Calculated properties

PET-OMat-S+D3(BJ) (machine-learned potential) gives SnGeO4 (space group #65) a unit cell volume of 131.8 Å³ and a number of atoms in the cell of 12.
r2SCAN predicts that chromium disulfide (space group #205) has a volume of the unit cell of 192.1 Å³ and a number of formula units Z of 4.